DFT results

ScPd2Sb [Fm-3m] by PBEsol+SOC => conventional cell volume 276.9 Å³, number of formula units Z 4, volume per atom 17.31 Å³